Calculated properties

AlMnSi2 in Cmcm was studied in r²SCAN, where its magnetic moment equals 0.00 μB per formula unit.

MnCaTe2 in C2/m was studied in revPBE, where its magnetic moment equals 0.00 μB per formula unit.

CaSr4O5 in R-3m was studied in r²SCAN, where its magnetic moment equals 0.00 μB per formula unit.

Within r²SCAN, Ce4C2Cl5 in Immm (remark: the magnetic order is undecided) is found to have a magnetic moment of 0.35 μB per formula unit.

Within mBEEF, GaNiPtCo in P4/nmm (remark: another spin order may be lower) is found to have a magnetic moment of 2.23 μB per formula unit.

Within r²SCAN, Ga3In2Hg4RbSe6S6 in P1 is found to have a magnetic moment of 0.00 μB per formula unit.

MoVLiO6 in P-1 was studied in r²SCAN, where its magnetic moment equals 0.00 μB per formula unit.

sodium metaborate in Cmc21 was studied in r²SCAN+rVV10, where its magnetic moment equals 0.00 μB per formula unit.

hafnium digermanide in Fddd was studied in r²SCAN, where its magnetic moment equals 0.00 μB per formula unit.

AgPtPd2Ni2 in P4/mmm was studied in r²SCAN (remark: the magnetic order is undecided), where its magnetic moment equals 2.74 μB per formula unit.

Within r²SCAN+U, VOF in P42/m is found to have a magnetic moment of 2.00 μB per formula unit.

WTa2ZrC4 in Cmmm was studied in r²SCAN, where its magnetic moment equals 0.00 μB per formula unit.

Within HSE06, Ti2CaO5 in P21 is found to have a magnetic moment of 0.00 μB per formula unit.

Within r²SCAN+U, V3O5F in Pmn21 is found to have a magnetic moment of 4.00 μB per formula unit.

Cr5Ba5O14 in P-3m1 was studied in r²SCAN, where its magnetic moment equals 0.00 μB per formula unit.

Within r²SCAN, ZnBe4Mn in F-43m is found to have a magnetic moment of 3.23 μB per formula unit.